1. Ba4 O19 Re6 [I23, #197]: r2SCAN quadrupole coupling size (Re) 118 MHz, highest NQR line (Re) 32.0 MHz
2. Pnma ScAlO3(100) on P4/nmm Ba2OTe(001): r2SCAN+rVV10 work of separation 0.58 J/m², shortest distance across 2.86 Å, interface dipole 0.45 eV
3. F1 H2 La1 O2 [P21/m, #11]: r2SCAN field gradient Vzz (La) 4.46 ×10²¹ V/m², field gradient's asymmetry (La) 0.92, quadrupole coupling size (La) 22.2 MHz, highest NQR line (La) 4.32 MHz, field gradient Vzz (F) -1.86 ×10²¹ V/m², field gradient's asymmetry (F) 0.46
4. Cu2 Ga1 [P-62m, #189]: r2SCAN energy of formation -0.1 eV/atom
5. Cs2 O5 P2 S1 [Imm2, #44], +2% biaxial strain in the (001) plane: r2SCAN computed band gap 4.7 eV
6. Ag1 Au1 S3 Te1 [P21/m, #11]: r2SCAN shear modulus 16.2 GPa, Young's modulus 41.8 GPa, Poisson ratio 0.29, density 6.26 g/cm³, hydrostatic bulk modulus 27.3 GPa, universal anisotropy index 2.5
7. As2 Fe1 Zr6 [P-62m, #189], tin substitutional on arsenic, 1 in 6: PBEsol+DMFT largest lasting moment of a d shell in the paramagnet 0.337 μB, largest instantaneous moment of a d shell 1.790 μB
8. Al1 Mn2 Ni9 [P4/mmm, #123]: r2SCAN energy of formation -0.3 eV/atom